Computed values

Ag₇Cu₂Sn₃ (space group P3m1) by PET-OMat-S (machine-learned potential) => unit-cell volume (Z = 1) 229.1 Å³
BaSn (space group P63/mmc) by GGA-PBEsol => unit-cell volume (Z = 2) 166.4 Å³, volume per atom 41.60 Å³
FrSm₆₃ (space group Fm3̄m) by r2SCAN meta-GGA => unit-cell volume (Z = 4) 8776 Å³, volume per atom 34.28 Å³
Fe₅PtPdNi (space group Amm2) by EAM (force field) => unit-cell volume (Z = 2) 194.8 Å³, volume per atom 12.18 Å³
RbEuMo₂O₈ (space group P4/nnc) by r2SCAN meta-GGA => unit-cell volume 376.3 Å³, number of formula units Z 2
Lu2YAlO6 (space group I4/m) by GGA-PBEsol => unit-cell volume 235.9 Å³, number of atoms in the cell 20
Ba₃ZrO₅ (space group P2/c) by r2SCAN meta-GGA => unit-cell volume (36 atoms) 651.6 Å³, volume per atom 18.10 Å³
HfSeS (space group P3m1) by rVV10 => unit-cell volume 72.69 Å³, number of atoms in the cell 3
magnesium selenite (space group Pnma) by MACE-MPA-0 (machine-learned potential) => unit-cell volume (20 atoms) 238.1 Å³
In3Ga2P3As2 (space group Imm2) by DFT-LDA => unit-cell volume 471.4 Å³, number of atoms in the cell 20
MgHfO3 (space group Pnma) by r2SCAN meta-GGA => unit-cell volume 225.4 Å³, number of atoms in the cell 20
Sn₂SSe (space group Pmn2₁) by rev-vdW-DF2 => unit-cell volume 207.7 Å³, number of formula units Z 2, volume per atom 25.97 Å³
ordered Hf₀.₅Zr₀.₅Mo₂O₈ (space group Pm) by r2SCAN meta-GGA => unit-cell volume (22 atoms) 395.1 Å³
U₂Tc (space group Fmmm) by r²SCAN+rVV10 => unit-cell volume 218.3 Å³, number of atoms in the cell 12
Hf₃Zr₄Pb (space group Pmm2) by GGA-PBE => unit-cell volume (Z = 1) 185.5 Å³, volume per atom 23.18 Å³
AgGaTe2 (space group I-42d) by GGA-PBEsol => unit-cell volume 477.2 Å³, number of formula units Z 4, volume per atom 29.82 Å³
ordered GaSe₀.₈₇₅S₀.₁₂₅ (space group Pm) by DFT-LDA => unit-cell volume 372.9 Å³, number of atoms in the cell 16
tin(IV) selenide (space group C2/c) by r2SCAN meta-GGA => unit-cell volume (Z = 16) 1586 Å³, volume per atom 33.03 Å³
Y₂Pt₂Au (space group Immm) by r2SCAN meta-GGA => unit-cell volume (10 atoms) 212.5 Å³
ScTe₂ (space group Cmcm) by r²SCAN+rVV10 => unit-cell volume (Z = 4) 356.6 Å³, volume per atom 29.72 Å³
Ag2HgSnS2TeSe (space group Cm) by optPBE-vdW => unit-cell volume (Z = 2) 463.0 Å³
Tl₂SnZn₂Te₄ (space group C2/m) by HSE06 hybrid DFT => unit-cell volume (18 atoms) 582.6 Å³, volume per atom 32.37 Å³
PtIn2SnO6 (space group R3) by HSE06 hybrid DFT => unit-cell volume (hexagonal axes) 381.3 Å³, number of atoms in the cell 30, volume per atom 12.71 Å³
Li₅Cl₄F (space group R3̄m) by r2SCAN meta-GGA => unit-cell volume (hexagonal axes) 447.4 Å³, number of formula units Z 3
GeTe2 (space group P-3m1) by r2SCAN meta-GGA => unit-cell volume 82.81 Å³, number of formula units Z 1
CuNi₂Te₄ (space group Fd3̄m) by r2SCAN meta-GGA => unit-cell volume 1261 Å³, number of atoms in the cell 56
ordered Sn₀.₇₅Ge₀.₂₅S₀.₂₅Se₁.₇₅ (space group Pm) by PBE+D3(BJ) => unit-cell volume (12 atoms) 292.9 Å³
nickel gallium sulfide (space group C2/m) by BEEF-vdW => unit-cell volume (Z = 2) 290.3 Å³
In₄AlSb₅ (space group I4̄) by DFT-LDA => unit-cell volume 651.8 Å³, number of formula units Z 2
ScMoSbO₆ (space group Pc) by r²SCAN+rVV10 => unit-cell volume (Z = 4) 415.1 Å³
cubic CsGeBr3 (space group Pm-3m) by r2SCAN meta-GGA => unit-cell volume 171.5 Å³, number of atoms in the cell 5, volume per atom 34.30 Å³
Cs2Nb3Sn5Br (space group P-6m2) by r2SCAN meta-GGA => unit-cell volume (11 atoms) 401.0 Å³